With DFT-r2SCAN, we obtain for InZr2C MAX phase a mean Bader basin volume V_Bader of Zr of 14.6 Å3, a mean Bader basin volume V_Bader of In of 29.3 Å3 and a mean Bader basin volume V_Bader of C of 15.0 Å3.

With DFT-r2SCAN, we obtain for the La-Pd-Zn compound LaPd2Zn2 in C2/m, #12 a mean Bader basin volume V_Bader of La of 22.2 Å3, a mean Bader basin volume V_Bader of Pd of 21.3 Å3 and a mean Bader basin volume V_Bader of Zn of 16.1 Å3.

With r²SCAN+rVV10, we obtain for RbBBr4 in Cmcm a mean Bader basin volume V_Bader of Rb of 28.5 Å3, a mean Bader basin volume V_Bader of B of 4.5 Å3 and a mean Bader basin volume V_Bader of Br of 38.2 Å3.

With r²SCAN+rVV10, we obtain for the strontium lanthanum telluride Sr2LaTe3 in P-3m1, #164 a mean Bader basin volume V_Bader of Sr of 20.4 Å3, a mean Bader basin volume V_Bader of La of 25.3 Å3 and a mean Bader basin volume V_Bader of Te of 49.2 Å3.

With DFT-r2SCAN, we obtain for the Ba-Sr-Pt compound Ba3Sr2Pt2 in C2/m, #12 a mean Bader basin volume V_Bader of Ba of 38.4 Å3, a mean Bader basin volume V_Bader of Sr of 32.7 Å3 and a mean Bader basin volume V_Bader of Pt of 46.8 Å3.

With r²SCAN+rVV10, we obtain for SrCsAsCl6 in P312, #149 a mean Bader basin volume V_Bader of Cs of 39.4 Å3, a mean Bader basin volume V_Bader of Sr of 19.0 Å3, a mean Bader basin volume V_Bader of As of 14.0 Å3 and a mean Bader basin volume V_Bader of Cl of 35.0 Å3.

Calculations on Sr6IrPd in C2/m with r²SCAN+rVV10 yield a mean Bader basin volume V_Bader of Sr of 35.8 Å3, a mean Bader basin volume V_Bader of Ir of 62.6 Å3 and a mean Bader basin volume V_Bader of Pd of 56.3 Å3.

Calculations on BaBiVO5 in P-1 with DFT-r2SCAN yield a mean Bader basin volume V_Bader of Ba of 24.0 Å3, a mean Bader basin volume V_Bader of Bi of 22.4 Å3, a mean Bader basin volume V_Bader of V of 7.6 Å3 and a mean Bader basin volume V_Bader of O of 16.8 Å3.

With DFT-r2SCAN, we obtain for Dy2B4C in Immm, #71 a mean Bader basin volume V_Bader of Dy of 14.5 Å3, a mean Bader basin volume V_Bader of B of 9.7 Å3 and a mean Bader basin volume V_Bader of C of 13.1 Å3.

Calculations on the Ba-Mg-Ag-Zn compound Ba2MgAg3Zn4 in P-4m2, #115 with DFT-r2SCAN yield a mean Bader basin volume V_Bader of Ba of 27.7 Å3, a mean Bader basin volume V_Bader of Mg of 10.0 Å3, a mean Bader basin volume V_Bader of Ag of 26.9 Å3 and a mean Bader basin volume V_Bader of Zn of 22.9 Å3.

Calculations on the Sc-Hf-Zr compound ScHf3Zr3 in P63/m, #176 with DFT-r2SCAN yield a mean Bader basin volume V_Bader of Sc of 13.5 Å3, a mean Bader basin volume V_Bader of Hf of 25.5 Å3 and a mean Bader basin volume V_Bader of Zr of 23.7 Å3.

Calculations on the Sc-Ga compound ScGa4 in Imma, #74 with DFT-r2SCAN yield a mean Bader basin volume V_Bader of Sc of 11.8 Å3 and a mean Bader basin volume V_Bader of Ga of 18.5 Å3.

Calculations on V3Ca5O12Cl in P63/m, #176 with DFT-r2SCAN yield a mean Bader basin volume V_Bader of Ca of 12.3 Å3, a mean Bader basin volume V_Bader of V of 7.4 Å3, a mean Bader basin volume V_Bader of O of 15.6 Å3 and a mean Bader basin volume V_Bader of Cl of 29.2 Å3.

With DFT-r2SCAN, we obtain for the Ir-In-Sn compound IrIn3Sn in C2/m, #12 a mean Bader basin volume V_Bader of Ir of 24.5 Å3, a mean Bader basin volume V_Bader of In of 23.6 Å3 and a mean Bader basin volume V_Bader of Sn of 25.2 Å3.

Calculations on the strontium magnesium ruthenium oxide Sr2MgRuO6 in C2/m, #12 with DFT-r2SCAN yield a mean Bader basin volume V_Bader of Sr of 15.7 Å3, a mean Bader basin volume V_Bader of Mg of 4.3 Å3, a mean Bader basin volume V_Bader of Ru of 9.0 Å3 and a mean Bader basin volume V_Bader of O of 12.7 Å3.

Calculations on the nickel selenide NiSe in R-3m, #166 with r²SCAN+rVV10 yield a mean Bader basin volume V_Bader of Ni of 12.1 Å3 and a mean Bader basin volume V_Bader of Se of 23.4 Å3.